First-principles data

Formula, Space group, Functional, Result
Li2TlIO6, R3, r2SCAN + SOC, SOC-induced valence-band spin splitting 9 meV; valence-band spin-splitting strength αv 0.05 eV Å; conduction-electron spin splitting 0.00 meV
LiPdGaO4, Imma, r2SCAN + SOC, SOC-induced valence-band spin splitting 0.00 meV; valence-band spin-splitting strength αv 0.00 eV Å; conduction-electron spin splitting 0.00 meV; coefficient α of the linear-in-k spin splitting in the conduction band 0.00 eV Å
MgBr2·4H2O, P21/c, r2SCAN + SOC, SOC-induced valence-band spin splitting 0.00 meV; valence-band spin-splitting strength αv 0.00 eV Å; conduction-electron spin splitting 0.00 meV; coefficient α of the linear-in-k spin splitting in the conduction band 0.00 eV Å